Calculated properties

Compound; Space group; Theory; Result
tetragonal Y₃Co₂In; P4/mmm; r2SCAN; "NN Y–Co separation 2.92 Å; NN Y–In separation 3.27 Å"
monoclinic Cu₃POSe₃; Cm; r2SCAN; "NN P–O separation 1.53 Å; NN Cu–O separation 2.19 Å; NN P–Se separation 2.28 Å; NN Cu–Se separation 2.32 Å"
rhombohedral Mg₇Al₁₀; R3̄m; r2SCAN; "minimum Al–Al interatomic distance 2.61 Å; NN Mg–Al separation 2.72 Å; minimum Mg–Mg interatomic distance 3.07 Å"
monoclinic C₆H₁₀N₂S₂; C2/c; r2SCAN+rVV10; "NN C–H separation 1.09 Å; NN C–N separation 1.33 Å; NN C–S separation 1.67 Å"
Ti2Co2PdAl5; P4/mbm; r2SCAN; "NN Co–Al separation 2.40 Å; NN Ti–Co separation 2.52 Å; NN Pd–Al separation 2.70 Å"
cubic YPdAgAu; F4̄3m; r2SCAN; "NN Pd–Ag separation 2.93 Å; NN Y–Au separation 2.93 Å; NN Y–Pd separation 2.93 Å"
rhombohedral Zn₂In₂O₅; R3m; r2SCAN; "NN Zn–O separation 1.95 Å; NN In–O separation 1.98 Å"
HgPu2O2; I4/mmm; r2SCAN; "NN Pu–O separation 2.32 Å; NN Hg–Pu separation 3.43 Å"